Simulation summary

compound, space group, theory, absorption of a small sphere in water (400 to 700 nm) [μm²/μm³], absorption of a small sphere in water (700 to 1350 nm) [μm²/μm³]
Sn₂Ni₃Ca, P6₃/mmc, r2SCAN meta-GGA, 25, 6.8
SnPd₂Ca, P6₃/mmc, r2SCAN meta-GGA, 34, 7.6
RuTaO4, I41md, r2SCAN meta-GGA, 5.9, 6.2
Ta2Nb10RuAu3, Pmmm, r2SCAN meta-GGA, 10, 3.0
Ta3Te4Se2, C2/m, r2SCAN+rVV10, 15, 7.4
CoFeLa₂, R3m, r2SCAN+rVV10, 14, 5.1
Au₄Ag₄Ge, I4/mmm, r2SCAN meta-GGA, 24, 2.6
LaBa₄S₅, I4/m, r2SCAN+rVV10, 0.73, 16
Zr2MoSi2, P4/mbm, r2SCAN meta-GGA, 12, 4.2
Sr3Ag8, Immm, r2SCAN meta-GGA, 36, 5.4
Pt2Ag3Au2, C2/m, r2SCAN meta-GGA, 19, 5.1
Ni₄NbMg, F4̄3m, r2SCAN meta-GGA, 12, 4.1
OsBaH₉, P6₃/mmc, r2SCAN meta-GGA, 16, 19
AgBa₃O, C2/m, r2SCAN+rVV10, 40, 13
GaCu₃La₂, Imm2, r2SCAN meta-GGA, 26, 4.8
Ga₂Zn₅Cu₅, R3̄m, r2SCAN meta-GGA, 13, 4.3
Ga₂SrBa₂, P3̄m1, r2SCAN meta-GGA, 33, 5.8
SnIr₂Mg₈, Immm, r2SCAN meta-GGA, 17, 5.2
Ti2Ta3Nb2, C2/m, r2SCAN meta-GGA, 17, 3.8
AgCu₂Hf, Fm3̄m, r2SCAN meta-GGA, 22, 6.3
La₂C₂O, C2/c, r2SCAN meta-GGA, 29, 7.5
IrCoHfMg, F4̄3m, r2SCAN meta-GGA, 15, 6.4
ZnCo₄V₃, P4/mmm, r2SCAN meta-GGA, 7.8, 2.8
CuZr₃Hf₃Sb₂, P6̄2m, r2SCAN meta-GGA, 15, 4.9
PtCuSbS₂, Cmc2₁, r2SCAN meta-GGA, 13, 4.0
Zn₆Y₅Ba, Cmmm, r2SCAN meta-GGA, 17, 6.8
ZnAgMg₂Ba, I4mm, r2SCAN meta-GGA, 26, 4.1
GaCu₁₁La, C2/m, r2SCAN meta-GGA, 19, 3.0
Nb₂TiGe, Cmcm, r2SCAN meta-GGA, 14, 3.9
SrNi5P2, Immm, r2SCAN meta-GGA, 24, 6.9
ordered LiMgRhIn₀.₅Ga₀.₅, P4̄m2, r2SCAN meta-GGA, 31, 4.3
Zn₄WNb, F4̄3m, r2SCAN meta-GGA, 11, 4.6